Task: estimate the r2SCAN with hybrid band edges result for the amorphous Al0.9Sn0.1O1.55–GaN interface (remark: a learned potential made the glass).
Answer: VBO (barrier for holes from GaN into Al0.9Sn0.1O1.55) 1.617 eV

Q: What does r2SCAN shifted to the HSE06 gap give for Ac3CmZr4O14 (R-3m)?
A: The ordinary-ray index of refraction at a wavelength of 589 nm is 2.04 and the real part of the refractive index for E ∥ c at 589 nm is 2.05.

Task: estimate the r2SCAN shifted to the HSE06 gap result for Cr2PaIO8 (Cmmm).
Answer: threshold energy for direct absorption of 1 per micrometer 3.07 eV, computed E_onset − Eg 0.46 eV, threshold energy for direct absorption of 10 per micrometer 3.33 eV, direct absorption coefficient at 589 nm 0.00 per μm and theoretical maximum power conversion efficiency of a 0.5 μm thick solar cell from direct absorption 3.1 %

Q: What does r2SCAN+rVV10 give for La4Ba2As3N2 (I4/mmm) (remark: metallic, and in good metals electrons carry most of the heat)?
A: The bulk-to-shear modulus ratio is 2.07, the compressional wave velocity is 4.12 km/s, the shear wave velocity is 2.23 km/s, the average sound velocity is 2.49 km/s, the Debye temperature θD is 244 K and the minimum lattice thermal conductivity is 0.52 W m⁻¹ K⁻¹.

Q: What does hybrid DFT (HSE06) give for LiRbTeCl6 (P312)?
A: The computed maximum gap around the Fermi energy is 3.900 eV and the computed ε(lowest unoccupied) − ε(highest occupied) is 3.900 eV.

Q: What does DFT (r2SCAN) give for Ru2NiY4 (R-3m)?
A: The shear modulus of elasticity is 30.7 GPa, the elastic modulus is 82.4 GPa, the ν is 0.34, the crystal density is 6.66 g/cm^3, the inverse volume compressibility is 87.9 GPa and the A^U is 1.8.

Q: What does r2SCAN+rVV10 give for CdCsHSe2 (Cmme)?
A: The convex hull distance ΔE_hull is 57 meV atom⁻¹, the E_coh is 2.74 eV atom⁻¹ and the crystal density is 5.02 g/cm^3.

Task: estimate the r2SCAN+rVV10 result for MgF2 (101) (P42/mnm) on a ZnPdF6 (11-20) (R-3) substrate.
Answer: interfacial work of separation 0.664 J m⁻², shortest film–substrate distance 1.95 angstrom and interfacial dipole energy -0.631 eV

Q: What does DFT (r2SCAN) give for NiCo3Zr2 (R-3m)?
A: The d ln M/d ln V is 1.74 and the inverse volume compressibility is 155 GPa.

Q: What does r2SCAN+U give for chiolite-type Fe3Na5F14 (P4/mnc)?
A: The formation energy per atom is -2.83 eV atom⁻¹.

Task: estimate the r2SCAN with HSE06 band edges result for the N_O defect in monoclinic yttrium sesquioxide (C2/m) (site 2a: 0 0 0) (remark: further charges may be stable).
Answer: number of unpaired electrons in the +3 charge state 0.00, number of unpaired electrons in the 0 charge state 1 and number of unpaired electrons in the -1 charge state 0.00

Task: estimate the r2SCAN+U result for UTlNaF6 (P-31c).
Answer: spacing between the uppermost valence band and the next one of like spin 0.00 eV and energy offset to the valence-band maximum of the other spin channel 2.61 eV

Q: What does DFT (r2SCAN) give for CdSnGeAsP (P1) (at 300 K)?
A: The median phonon mean free path for heat conduction is 36 nm, the median group velocity of heat-carrying phonons is 1.9 km/s and the median lifetime of heat-carrying phonons is 18 ps.

Task: estimate the r2SCAN+rVV10 result for amorphous C-H-B-Si (26 at.% H, 23 at.% B and 8 at.% Si, balance C, density 2.093 g/cm³) (remark: a learned potential made the glass).
Answer: Cahill-Pohl lower limit to the thermal conductivity at 300 K 1.8 W m⁻¹ K⁻¹, Cahill–Pohl κ_min in the high-temperature limit 2.9 W m⁻¹ K⁻¹, longitudinal acoustic (LA) sound velocity vLA 9.64 km/s and shear sound velocity 5.55 km/s

Task: estimate the r2SCAN+D3(BJ) result for KOsOCl4 (C2/m) (+1.6% uniaxial strain along [010]) (remark: doubtful: the k-mesh, or the interpolation on it, may be too coarse).
Answer: maximum spin magnetic moment on a single atom 0.671 Bohr magnetons

Q: What does DFT (r2SCAN) give for Rh6BSb2 (C2/m)?
A: The avg. Bader vol. (Rh) is 15.4 Å^3, the avg. Bader vol. (B) is 5.7 Å^3 and the avg. Bader vol. (Sb) is 16.4 Å^3.

Task: estimate the r2SCAN+rVV10 with HSE06 band edges result for N on Te's site in Ga2GeTe (I-42d) (in the growth that favours it most).
Answer: ΔHf (EF = E_VBM + Eg/2) 2.03 eV

Task: estimate the DFT (r2SCAN) result for TiCs2Ge3O9 (P63/m) (temp. 600 K).
Answer: phonon thermal conductivity (κph) 1.3 W m⁻¹ K⁻¹, lattice thermal conductivity without isotope scattering 1.3 W m⁻¹ K⁻¹, lattice thermal conductivity at a grain size of 100 nm 1.2 W m⁻¹ K⁻¹, lattice thermal diffusivity 0.54 mm²/s, volumetric heat capacity at constant volume 2.42 MJ/(m³ K) and heat-capacity-weighted anharmonic linewidth (% of frequency) 7.1

Task: estimate the the study of a defect in HSE06 (with r2SCAN+rVV10's lattice and size correction) result for the H_i defect in α-germanium(II) sulfide.
Answer: H⁺ interstitial formation energy at the valence band edge with respect to gas-phase H2 (HSE06 hybrid functional) 0.54 eV

Task: estimate the DFT (r2SCAN) result for strontium magnesium diphosphate (P21/c) (temp. 300 K).
Answer: median phonon mean free path for heat conduction 17 nm, median group velocity of heat-carrying phonons 3.0 km/s and median lifetime of heat-carrying phonons 6.0 ps

Task: estimate the DFT (r2SCAN) result for RuCa2LiO6 (I4/m) (+0.8% [110] uniaxial strain).
Answer: c lattice constant 7.869 angstrom, crystal density 4.281 g/cm^3, average nearest-neighbor distance ⟨dNN⟩ 1.991 angstrom, shortest Ca nearest-neighbour distance 2.397 angstrom, first-shell Ca bond distance (max.) 2.649 angstrom and average Poisson strain -0.220 %

Task: estimate the LDA against the same mixture relaxed again result for Li2K4RbTe2 (Pnma) (compare: mixture).
Answer: LDA decomposition energy (compound minus competing-phase mixture) 30 meV atom⁻¹

Q: What does r2SCAN+rVV10 give for Y8PtTe4Se3 (R-3m)?
A: The intraband plasma frequency is 2.21 eV, the RMS Fermi velocity is 3.70 ×10⁵ m/s, the figure of merit ρ0λ is 41.1 ×10⁻¹⁶ Ω m², the smallest principal plasma frequency is 2.21 eV, the ħω_p (max) is 2.22 eV and the ρλ product along the best axis is 39.4 ×10⁻¹⁶ Ω m².

Task: estimate the r2SCAN+rVV10 result for CuCs5P2 (P63/mmc).
Answer: formation energy per atom -0.39 eV atom⁻¹